Task: estimate the DFT (r2SCAN) result for Ti2VRu [No. 123].
Answer: Ti 3d partial density of states at the Fermi level per eV per Ti atom 0.65, V 3d partial density of states at the Fermi level per eV per V atom 0.51 and Ru 4d partial density of states at the Fermi level per eV per Ru atom 0.19

Task: estimate the r2SCAN+rVV10 result for Cu2HgSnTe2Se2 [No. 5].
Answer: Cu 3d partial density of states at the Fermi level per eV per Cu atom 0.015, Hg 5d partial density of states at the Fermi level per eV per Hg atom 0.001, Sn 5s partial density of states at the Fermi level per eV per Sn atom 0.001, Sn 5p partial density of states at the Fermi level per eV per Sn atom 0.001, Te 5s partial density of states at the Fermi level per eV per Te atom 0.00 and Te 5p partial density of states at the Fermi level per eV per Te atom 0.014

Q: What does DFT (r2SCAN) give for Sr3Au3In8 [No. 12]?
A: The Sr 4d partial density of states at the Fermi level per eV per Sr atom is 0.34, the Au 5d partial density of states at the Fermi level per eV per Au atom is 0.078, the In 5s partial density of states at the Fermi level per eV per In atom is 0.060 and the In 5p partial density of states at the Fermi level per eV per In atom is 0.30.

Task: estimate the DFT (r2SCAN) result for Yb8Si11 [No. 44].
Answer: Yb 5d partial density of states at the Fermi level per eV per Yb atom 0.47, Yb 4f partial density of states at the Fermi level per eV per Yb atom 1.02 and Si 3p partial density of states at the Fermi level per eV per Si atom 0.20